Computed values

According to DFT (r2SCAN), CuAu8Zn2 (C2/m, no. 12) has an E_hull of 21 meV atom⁻¹, an atomisation energy per atom of 3.21 eV per atom, an electronic density of states at the Fermi level N(E_F) of 0.26 per eV per atom, an unrenormalised electronic heat capacity coefficient of 6.7 mJ/(mol K²), a density ρ of 16.29 g cm⁻³ and a DFT+SOC formation energy of -0.106 eV per atom. According to DFT (r2SCAN), Rh2Pd3 (R-3m) has an E_hull of 33 meV atom⁻¹, an atomisation energy per atom of 4.60 eV per atom, an electronic density of states at the Fermi level N(E_F) of 1.64 per eV per atom, an unrenormalised electronic heat capacity coefficient of 19.35 mJ/(mol K²) and a density ρ of 12.09 g cm⁻³. According to DFT (r2SCAN), LiMnIn4S8 (Cm, no. 8) has an E_hull of 31 meV atom⁻¹, an atomisation energy per atom of 3.60 eV per atom, an electronic density of states at the Fermi level N(E_F) of 0.015 per eV per atom, an unrenormalised electronic heat capacity coefficient of 0.6 mJ/(mol K²) and a density ρ of 4.22 g cm⁻³. According to DFT (r2SCAN), Sc2W3Ge4 (P21/c, no. 14) has an E_hull of 48 meV atom⁻¹, an atomisation energy per atom of 5.62 eV per atom, an electronic density of states at the Fermi level N(E_F) of 0.34 per eV per atom, an unrenormalised electronic heat capacity coefficient of 7.11 mJ/(mol K²), a density ρ of 10.43 g cm⁻³ and a DFT+SOC formation energy of -0.335 eV per atom. According to DFT (r2SCAN), LaPt2Al2 (I4/mmm) has an E_hull of 0.0 meV atom⁻¹, an atomisation energy per atom of 5.70 eV per atom, an electronic density of states at the Fermi level N(E_F) of 0.62 per eV per atom, an unrenormalised electronic heat capacity coefficient of 7.35 mJ/(mol K²), a density ρ of 9.83 g cm⁻³ and a DFT+SOC formation energy of -1.192 eV per atom. At the DFT (r2SCAN) level, Sc3OsZn2 (Cmmm) shows an E_hull of 0.0 meV atom⁻¹, an atomisation energy per atom of 4.34 eV per atom, an electronic density of states at the Fermi level N(E_F) of 0.40 per eV per atom, an unrenormalised electronic heat capacity coefficient of 5.58 mJ/(mol K²), a density ρ of 7.10 g cm⁻³ and a DFT+SOC formation energy of -0.475 eV per atom. At the DFT (r2SCAN) level, Na3Tl2RuO6 (C2/m, no. 12) shows an E_hull of 43 meV atom⁻¹, an atomisation energy per atom of 3.84 eV per atom, an electronic density of states at the Fermi level N(E_F) of 0.21 per eV per atom, an unrenormalised electronic heat capacity coefficient of 6.1 mJ/(mol K²), a density ρ of 7.17 g cm⁻³ and a DFT+SOC formation energy of -1.259 eV per atom. According to DFT (r2SCAN), CaLaPt (P4/mmm) has an E_hull of 8 meV atom⁻¹, an atomisation energy per atom of 4.78 eV per atom, an electronic density of states at the Fermi level N(E_F) of 0.69 per eV per atom, an unrenormalised electronic heat capacity coefficient of 4.89 mJ/(mol K²), a density ρ of 6.22 g cm⁻³ and a DFT+SOC formation energy of -0.844 eV per atom. According to DFT (r2SCAN), Ca3Cu2Ge4 (C2/m, no. 12) has an E_hull of 37 meV atom⁻¹, an atomisation energy per atom of 3.82 eV per atom, an electronic density of states at the Fermi level N(E_F) of 0.36 per eV per atom, an unrenormalised electronic heat capacity coefficient of 7.65 mJ/(mol K²) and a density ρ of 4.91 g cm⁻³. According to DFT (r2SCAN), NbV2Pd9 (P4/mmm, no. 123) has an E_hull of 15 meV atom⁻¹, an atomisation energy per atom of 4.71 eV per atom, an electronic density of states at the Fermi level N(E_F) of 0.50 per eV per atom, an unrenormalised electronic heat capacity coefficient of 14.0 mJ/(mol K²) and a density ρ of 10.69 g cm⁻³. At the DFT (r2SCAN) level, MgTiPtZn (F-43m, no. 216) shows an E_hull of 27 meV atom⁻¹, an atomisation energy per atom of 4.02 eV per atom, an electronic density of states at the Fermi level N(E_F) of 0.48 per eV per atom, an unrenormalised electronic heat capacity coefficient of 4.56 mJ/(mol K²), a density ρ of 8.90 g cm⁻³ and a DFT+SOC formation energy of -0.625 eV per atom. According to DFT (r2SCAN), La5Sn2Si2 (Cmce) has an E_hull of 37 meV atom⁻¹, an atomisation energy per atom of 4.77 eV per atom, an electronic density of states at the Fermi level N(E_F) of 0.34 per eV per atom, an unrenormalised electronic heat capacity coefficient of 7.20 mJ/(mol K²), a density ρ of 5.88 g cm⁻³ and a DFT+SOC formation energy of -0.826 eV per atom.